Computed values

Within r2SCAN+rVV10, the barium rhodium bismuth antimonide BaRhBiSb (Cmcm, #63) is found to have a plasma frequency of 3.66 eV, a rms Fermi velocity of 6.53 ×10⁵ m/s, a resistivity times mean free path of 24.7 ×10⁻¹⁶ Ω m², a lowest plasma frequency of 2.70 eV, a highest plasma frequency of 4.49 eV and a resistivity times mean free path along best axis of 17.4 ×10⁻¹⁶ Ω m².
the lanthanum tin selenide LaSnSe (P4/nmm, #129) was studied in r2SCAN+rVV10, where its field gradient Vzz (Se) equals -4.51 ×10²¹ V/m² and its field gradient's asymmetry (Se) equals 0.00.
the iron nitride Fe3N2 (I4/mmm, #139) (+0.75% axial strain in the [100] direction) was studied in HSE06 (remark: not the ground state), where its net magnetic moment equals 0.00 μB per atom.
Gd3GaO6 (110) [Cmc21] on RbTmS2 (0001) [R-3m] was studied in r2SCAN+rVV10, where its work of separation equals 0.567 J/m², its shortest distance across equals 2.68 Å and its interface dipole equals 1.04 eV.
Within PBEsol, a (021) slab of TaBe intermetallic (Cmcm, #63) is found to have a work function of 5.02 eV.
Within r2SCAN+rVV10, OsC4O4Cl2 (C2/c) is found to have an elastic constant (C46) of 1.8 GPa.
Within r2SCAN, the scandium hafnium zirconium nitride Sc2Hf3ZrN6 (C2/m, #12) is found to have a quadrupole coupling size (Zr) of 1.28 MHz and a highest NQR line (Zr) of 0.340 MHz.
Within PBEsol, Rh2PtCu3 intermetallic (Pm, #6) is found to have a density of states within about 0.4 eV of the Fermi level of 1.109 states/eV per atom.
Ta6NbMo5 intermetallic (Cmmm, #65) was studied in r2SCAN, where its bulk modulus equals 228 GPa.
the lanthanum ytterbium hydride La2YbH8 (Immm, #71) was studied in r2SCAN, where its field gradient Vzz (La) equals -5.18 ×10²¹ V/m², its field gradient's asymmetry (La) equals 0.36, its quadrupole coupling size (La) equals 25.8 MHz and its highest NQR line (La) equals 5.46 MHz.
Within r2SCAN, the silver indium tin sulfide Ag3In3SnS8 (R-3m, #166) is found to have a bulk modulus of 66 GPa.
the lanthanum magnesium gallium nitride LaMg2GaN (Cmcm, #63) was studied in r2SCAN, where its resistivity times mean free path along worst axis equals 354 ×10⁻¹⁶ Ω m².
Within r2SCAN, the cadmium zinc oxide Cd5ZnO6 (C2/m, #12) is found to have a volume of 12.5 Å³ per atom.
Within PBEsol, Hf2AgCu intermetallic (P4mm, #99) is found to have an elastic Debye temperature of 278.9 K.
the francium strontium fluoride Fr3Sr2F7 (I4/mmm, #139) was studied in r2SCAN, where its energy above hull equals 5 meV/atom, its density equals 5.74 g/cm³ and its formation energy with spin-orbit coupling equals -3.495 eV/atom.
Within r2SCAN+rVV10, PbI2/BiClTe bilayer is found to have a binding energy of 9.33 meV/Å², a spacing of 3.769 Å and an interface dipole of -0.038 eV.
Within r2SCAN, Hf2AuZn16 intermetallic (R3m, #160) is found to have a unscreened plasma energy of free electrons of 4.04 eV, a least unscreened plasma energy over polarisations of 3.98 eV, a lowest plasmon of 13.22 eV, a sunlight absorbed by an opaque piece of 40 %, a daylight through a 10 nm film of 17 % and a width of hyperbolic range of 0.00 eV.
Ni4Sr2GeP3 (P-4m2, #115) was studied in r2SCAN, where its electrons per atom (filled shells, P 3p) equals 4.1 and its band centre from the Fermi level (filled shells, P 3p) equals -4.00 eV.
Within r2SCAN, CaPtIn4 intermetallic (Cmcm, #63) is found to have a permittivity at 633 nm (ε1) of -9.9 and a permittivity at 633 nm (ε2) of 25.
the calcium magnesium selenide Ca4MgSe5 (R-3m, #166) (temperature: 300 K) was studied in r2SCAN+rVV10, where its frequency below which heat is carried (50%) equals 85 cm-1 and its frequency below which heat is carried (90%) equals 141 cm-1.
Within r2SCAN+rVV10, silicon-sulfur glass (24 at.% Si and 76 at.% S) (remark: a learned potential made the glass) is found to have a harmonic heat capacity (100 K) of 0.348 J/(g K), a harmonic heat capacity (150 K) of 0.468 J/(g K), a harmonic heat capacity (200 K) of 0.557 J/(g K), a harmonic heat capacity (250 K) of 0.619 J/(g K), a harmonic heat capacity (300 K) of 0.663 J/(g K) and a harmonic heat capacity (400 K) of 0.715 J/(g K).
Within r2SCAN+rVV10, the aluminum tin nitride Al2Sn3N4 (P3m1, #156) is found to have a volume of 14.5 Å³ per atom.
the niobium cobalt arsenide Nb2CoAs (P21/m, #11) was studied in r2SCAN, where its electrons per atom (filled shells, Nb 4d) equals 4.3, its band centre from the Fermi level (filled shells, Nb 4d) equals -2.63 eV, its electrons per atom (filled shells, Co 3d) equals 7.8, its band centre from the Fermi level (filled shells, Co 3d) equals -2.34 eV, its electrons per atom (filled shells, As 4s) equals 1.5 and its band centre from the Fermi level (filled shells, As 4s) equals -12.70 eV.
SrS2 (strontium disulfide) (I4/mcm, #140) (temperature: 600 K) was studied in r2SCAN, where its lattice thermal conductivity equals 2.3 W/(m K), its isotopically pure lattice thermal conductivity equals 2.3 W/(m K), its lattice thermal conductivity in 100 nm grains equals 1.8 W/(m K), its lattice thermal diffusivity equals 1.3 mm²/s, its isochoric heat capacity equals 1.68 MJ/(m³ K) and its heat capacity weighted anharmonic linewidth percent of frequency equals 4.8.
Within r2SCAN, LuIrSn intermetallic (P-62m, #189) is found to have a calculated band gap of 0.00 eV.
PdZnTeO6 (P-31c, #163) was studied in r2SCAN, where its energy above hull equals 0.0 meV/atom, its cohesive energy equals 3.76 eV/atom, its density equals 6.54 g/cm³ and its formation energy with spin-orbit coupling equals -0.990 eV/atom.
Within r2SCAN+rVV10, F-43m BeTe(111)B on I-42d CaGeN2(110), fit 2 is found to have a work of separation of 1.33 J/m², a shortest distance across of 1.55 Å and an interface dipole of 1.92 eV.
A (001) slab of erbium titanium germanide ErTiGe (P4/nmm, #129) (Er-terminated, with Ge beneath) was studied in r2SCAN, where its work function equals 2.80 eV.
Within SCAN+rVV10, the indium gallium aluminum nitride InGaAlN3 (P3m1, #156) (ε_biax = -2% in the (11-20) plane) is found to have a volume of 12.0 Å³ per atom.
the lanthanum nickel gallium phosphide LaNi2GaP (P4/nmm, #129) was studied in r2SCAN, where its unscreened plasma energy of free electrons equals 4.32 eV, its least unscreened plasma energy over polarisations equals 3.64 eV, its lowest plasmon equals 14.60 eV, its plasmonic quality −ε1/ε2 at 633 nm equals 0.02, its sunlight absorbed by an opaque piece equals 45 % and its daylight through a 10 nm film equals 35 %.
the strontium manganese iridium oxide Sr3Mn2IrO9 (P-3m1, #164) was studied in r2SCAN+U, where its net magnetic moment equals 0.33 μB per atom.
Within r2SCAN+rVV10 with HSE06 band edges, the Sb2Te3 (0001) [R-3m]/CdSe (0001)A [P63mc] heterojunction is found to have a valence offset (film less substrate) of 0.437 eV and a conduction offset (film less substrate) of -0.809 eV.